Simulation summary

[r2SCAN meta-GGA] Nb2Pd2Pt in Immm: Im ε_inter at ħω = 0.5 eV = 41, Im ε_inter at ħω = 0.75 eV = 45, Im ε_inter at ħω = 1 eV = 44, Im ε_inter at ħω = 1.25 eV = 34, Im ε_inter at ħω = 1.5 eV = 26, Im ε_inter at ħω = 2 eV = 21
[r2SCAN meta-GGA] TiPdGe in Pnma: Im ε_inter at ħω = 0.5 eV = 44, Im ε_inter at ħω = 0.75 eV = 42, Im ε_inter at ħω = 1 eV = 42, Im ε_inter at ħω = 1.25 eV = 40, Im ε_inter at ħω = 1.5 eV = 36, Im ε_inter at ħω = 2 eV = 24
[r2SCAN meta-GGA] Ca2Pt6Sb in C2/m: Im ε_inter at ħω = 0.5 eV = 56, Im ε_inter at ħω = 0.75 eV = 47, Im ε_inter at ħω = 1 eV = 42, Im ε_inter at ħω = 1.25 eV = 37, Im ε_inter at ħω = 1.5 eV = 30, Im ε_inter at ħω = 2 eV = 18
[r2SCAN meta-GGA] La2Pt4Al3Ge in P-4m2: Im ε_inter at ħω = 0.5 eV = 67, Im ε_inter at ħω = 0.75 eV = 57, Im ε_inter at ħω = 1 eV = 35, Im ε_inter at ħω = 1.25 eV = 28, Im ε_inter at ħω = 1.5 eV = 19, Im ε_inter at ħω = 2 eV = 12